Calculated properties

Q: What does r²SCAN+rVV10 give for potassium sodium erbium iodide (KNa₂ErI₆) (#5)?
A: The mass density is 4.28 g/cc and the E_compound − E_competing phases is 25 meV atom⁻¹.

Task: estimate the r²SCAN+U result for sodium thallium plutonium chloride (NaTlPuCl₆) (#163).
Answer: magnitude of the Pu spin magnetic moment with spin-orbit coupling 3.69 Bohr magnetons and total spin magnetization with SOC 3.86 μB per formula unit

Task: estimate the r²SCAN+U result for MgFeVMo₃O₁₄ (#4).
Answer: cell volume per atom 14.7 Å³ per atom

Q: What does r2SCAN give for thallium calcium lead oxide (Tl₂CaPbO₆) (#146)?
A: The Vzz(Ca) is 1.39 ×10²¹ V/m², the EFG asymmetry parameter η at the Ca site is 0.00, the modulus of the calcium nuclear quadrupole coupling e²Qq/h is 1.37 MHz, the highest zero-field quadrupole resonance frequency of the Ca nuclei is 0.294 MHz, the Vzz(Pb) is 4.61 ×10²¹ V/m² and the EFG asymmetry parameter η at the Pb site is 0.00.